First-principles data

r2SCAN+rVV10 gives half-Heusler MgLiAs a unit cell volume of 232.4 Å³ and a number of formula units Z of 4. r2SCAN+U predicts that Na₅Mn₂C₂O₁₄P₂ (P1̄, no. 2) has a volume of the conventional unit cell of 606.5 Å³ and a number of formula units Z of 2. PET-MAD-S 1.6 (machine-learned potential) gives GaInTe₂ (I222, no. 23) a unit-cell volume of 495.4 Å³ and a number of formula units Z of 4. HSE predicts that InTe (Fm-3m) has a volume of the unit cell of 239.2 Å³, a number of atoms in the cell of 8 and a volume per atom of 29.89 Å³. HSE gives GaPtSc (P6̄m2, no. 187) a conventional cell volume (Z = 1) of 52.17 Å³. r²SCAN gives ZnLa₃O₅Cl (P4/nmm, no. 129) a volume of the unit cell of 322.4 Å³ and a number of formula units Z of 2. r²SCAN gives HgCoC₄N₄Se₃S (P1, no. 1) a unit cell volume (14 atoms) of 304.5 Å³. PET-OMAD-S+D3(BJ) (machine-learned potential) predicts that LaNaCs₂Br₂Cl₄ (I4/mmm, no. 139) has a unit cell volume (Z = 2) of 648.5 Å³. r²SCAN gives Ga₄InSb₃Te₃ (Pmm2, no. 25) a unit cell volume of 352.1 Å³, a number of formula units Z of 1 and a volume per atom of 32.01 Å³. MACE-MPA-0 (machine-learned potential) predicts that Al₄Ga₃As₄Sb₃ (R3m, no. 160) has a unit cell volume (hexagonal axes, Z = 3) of 1087 Å³. BEEF-vdW gives AuMoZr₂ (Fm3̄m, no. 225) a volume of the unit cell (16 atoms) of 311.2 Å³. r2SCAN+U predicts that beta-nickel(II) pyrophosphate has a unit cell volume (22 atoms) of 231.4 Å³. r²SCAN predicts that Fr₂B₁₂H₁₂ (Fm3̄, no. 202) has a unit cell volume of 1506 Å³, a number of atoms in the cell of 104 and a volume per atom of 14.48 Å³. PET-OMat-S (machine-learned potential) gives GaCdLa (P6₃/mmc, no. 194) a cell volume of 154.5 Å³, a number of atoms in the cell of 6 and a volume per atom of 25.76 Å³. PET-OMat-S (machine-learned potential) predicts that Ni₂PdRuSi₂Ge₂ (Pm, no. 6) has a cell volume of 112.3 Å³ and a number of atoms in the cell of 8. GGA-PBE gives RbPN2 (R-3m) a unit cell volume (hexagonal axes) of 140.8 Å³, a number of atoms in the cell of 12 and a volume per atom of 11.73 Å³.